Simulation summary

Mo₂TiVSe₈ (space group Pmm2, no. 25)
functional: rVV10
formation energy: -0.6 eV/atom

Ni₂CoAl₃ (space group P4/mmm, no. 123)
functional: r2SCAN
formation energy: -0.6 eV/atom

RbNaZn₂Sb₂ (space group P-3m1, no. 164)
functional: HSE06
formation energy: -0.4 eV/atom

CaB6 (space group Pm-3m)
functional: MS2
formation energy: -0.4 eV/atom
expt.: formation enthalpy -28.6 kcal/mol, or -0.177 eV/atom (298 K)

Ca2La2O5 (space group C2/m)
functional: r2SCAN
formation energy: -3.4 eV/atom

BaLaScTiO6 (space group R3)
functional: r2SCAN
formation energy: -3.6 eV/atom

Ti₂WIn (space group P4/mmm, no. 123)
functional: r2SCAN
formation energy: -0.2 eV/atom

Cs2CeNp2S6 (space group C2/m)
functional: r2SCAN+rVV10
formation energy: -2.0 eV/atom

La5Pd2Al (space group I4/mcm)
functional: r2SCAN
formation energy: -0.5 eV/atom

Ra₂AmSbO₆ (space group R-3m, no. 166)
functional: r2SCAN
formation energy: -2.7 eV/atom

PtAu₂Al₆ (space group I4/mcm, no. 140)
functional: r2SCAN
formation energy: -0.3 eV/atom

Co₅Ga₆ (space group Immm, no. 71)
functional: PBEsol
formation energy: -0.3 eV/atom

Ta3HfW2 (space group P4/mmm)
functional: PET-OMat-S (machine-learned potential)
formation energy: 0.0 eV/atom

Pd₆Cu₂AgZn₃ (space group P-1, no. 2)
functional: r2SCAN
formation energy: -0.3 eV/atom

BeCu₂GeSe₄ (space group I-42m, no. 121)
functional: r2SCAN
formation energy: -0.4 eV/atom

Y₈CuAs₃Te₄ (space group R-3m, no. 166)
functional: r2SCAN+rVV10
formation energy: -1.5 eV/atom

1T-tantalum disulfide
functional: LDA
formation energy: -1.2 eV/atom
expt.: TaS2 (phase not stated): formation enthalpy -354 kJ/mol (298.15 K)

TiWAlC (space group P-3m1, no. 164)
functional: r2SCAN
formation energy: -0.4 eV/atom

Ba₆PdCu (space group P-31c, no. 163)
functional: r2SCAN
formation energy: -0.2 eV/atom

Sr₄CaBi₂O₂ (space group P4/mmm, no. 123)
functional: r2SCAN
formation energy: -2.0 eV/atom

Ba₄Sr₈Ca (space group R-3m, no. 166)
functional: r2SCAN+rVV10
formation energy: 0.0 eV/atom

HfSc₃Ru₆Ni₂ (space group R3m, no. 160)
functional: PET-OMat-S (machine-learned potential)
formation energy: -0.4 eV/atom

Sc2GeSe4 (space group C2/m)
functional: r2SCAN+rVV10
formation energy: -1.4 eV/atom

CaScPt2Ga2 (space group P-3m1)
functional: r2SCAN
formation energy: -1.1 eV/atom

chalcopyrite copper aluminum ditelluride
functional: r2SCAN+rVV10
formation energy: -0.4 eV/atom

Li₃ScIn₂O₆ (space group C2/m, no. 12)
functional: r2SCAN
formation energy: -2.3 eV/atom

Y₃RhC₄ (space group Immm, no. 71)
functional: r2SCAN
formation energy: -0.4 eV/atom

K₂NaDyF₆ (space group I4/m, no. 87)
functional: r2SCAN
formation energy: -3.6 eV/atom

Sr₃BSbO₃ (space group P6₃/mmc, no. 194)
functional: r2SCAN
formation energy: -2.6 eV/atom

Y₃Pt₈Cu (space group R3m, no. 160)
functional: r2SCAN
formation energy: -1.0 eV/atom

NbTe₅ (space group P2₁/m, no. 11)
functional: r2SCAN+D4
formation energy: -0.3 eV/atom

Ti₆VCrMn₈ (space group I4/mmm, no. 139)
functional: r2SCAN
formation energy: 0.0 eV/atom